First-principles data

Task: estimate the r2SCAN+rVV10 result for C14H13N3O2S in P-1, no. 2.
Answer: electron effective mass m* 19.00 m_0